PET-OMAD-S (machine-learned potential) gives Pb4SeS3 [Pm-3m] a unit-cell volume of 211.4 Å³ and a number of formula units Z of 1. r2SCAN gives In3AsSSe2 [Pmn21] a unit-cell volume of 409.9 Å³ and a number of formula units Z of 2. PBEsol predicts that RuW2N3 [Cm] has a unit-cell volume of 125.9 Å³ and a number of atoms in the cell of 12. SevenNet-l3i5 (machine-learned potential) gives tetragonal YCu₂SiGe [I4mm, no. 107] a unit-cell volume of 164.1 Å³, a number of formula units Z of 2 and a volume per atom of 16.41 Å³. r2SCAN predicts that Mn4Rh2GaSi [P-4m2] has a unit-cell volume (8 atoms) of 107.4 Å³. SevenNet-l3i5 (machine-learned potential) predicts that tetragonal BaTiO3 [P4mm] has a unit-cell volume of 67.28 Å³, a number of atoms in the cell of 5 and a volume per atom of 13.46 Å³. PBE gives rhombohedral LaBN₂ [R3̄m, no. 166] a unit-cell volume (hexagonal axes) of 203.2 Å³, a number of formula units Z of 3 and a volume per atom of 16.93 Å³. SOGGA gives monoclinic YNbO₄ [P2/c, no. 13] a unit-cell volume (Z = 2) of 143.3 Å³. rVV10 predicts that monoclinic C₃H₃BrN₂S₃ [P2₁/m, no. 11] has a unit-cell volume of 383.5 Å³, a number of formula units Z of 2 and a volume per atom of 15.98 Å³. PET-OMAD-S (machine-learned potential) predicts that AlN [Fm-3m] has a unit-cell volume of 66.28 Å³, a number of formula units Z of 4 and a volume per atom of 8.285 Å³. PBE predicts that Ru [Fm-3m] has a unit-cell volume (4 atoms) of 55.20 Å³. vdW-DF-cx predicts that trigonal PoBiBr [P3m1, no. 156] has a unit-cell volume of 103.5 Å³ and a number of atoms in the cell of 3. r²SCAN+rVV10 predicts that monoclinic Ti(SeO₃)₂ [P2₁/c, no. 14] has a unit-cell volume (Z = 2) of 254.0 Å³. r²SCAN+rVV10 gives Cd2MnTe3 [P3m1] a unit-cell volume of 200.2 Å³, a number of atoms in the cell of 6 and a volume per atom of 33.37 Å³. PBEsol predicts that trigonal B₃Sb₂As [P3m1, no. 156] has a unit-cell volume of 98.19 Å³ and a number of atoms in the cell of 6. MACE-MPA-0 (machine-learned potential) predicts that BiGa2AlN4 [Fmm2] has a unit-cell volume of 425.9 Å³ and a number of formula units Z of 4.